First-principles data

1. CoIn6 (No. 123), Pb_{In} (site 2 of 3), substitution level 1/24: rVV10 density of states N(E) averaged over approximately EF ± 0.4 eV 0.636 states/eV per atom
2. Ca3Sc2(SeO3)6 (R-3c), at 300 K: DFT (r2SCAN) lattice thermal conductivity κL in the a direction 1.8 W/(m·K), b-direction phonon thermal conductivity kph 1.8 W/(m·K), lattice thermal conductivity along [001] 1.2 W/(m·K)
3. Cs3TeO4F (No. 215): hybrid DFT (HSE06) lowest ω_opt(Γ) (< 0 if imaginary) 38.21 1/cm
4. Mn2CoSi (No. 139): DFT (r2SCAN) magnetic moment 0.75 μB/atom
5. ScHf3Zn8 (No. 156): DFT (r2SCAN) single-crystal elastic constant C11 206 GPa, single-crystal elastic constant C12 69.0 GPa, single-crystal elastic constant C13 65.0 GPa, single-crystal elastic constant C33 206 GPa, single-crystal elastic constant C44 69.5 GPa, single-crystal elastic constant C14 2.2 GPa
6. Zr2MoCo2 (Immm): DFT (r2SCAN) E_f -0.09 eV/atom
7. PdIn (Pm-3m), +0.8% uniaxial strain along [110]: DFT (LDA) volume 16.9 Å³ per atom
8. Mg2SeTe (P3m1), at 6 GPa: SCAN volume 26.5 Å³ per atom